{"formula": "BaAl2O4 (barium monoaluminate)", "sg": "Pnma, no. 62", "xc": "r2SCAN with spin–orbit coupling", "r²SCAN bandgap including SOC [eV]": 3.47, "expt.": "BaAl2O4 (P63): band gap = 5.8 eV (approximate)"}
{"formula": "K5TlF6", "sg": "C2/m, no. 12", "xc": "r2SCAN with spin–orbit coupling", "r²SCAN bandgap including SOC [eV]": 4.86}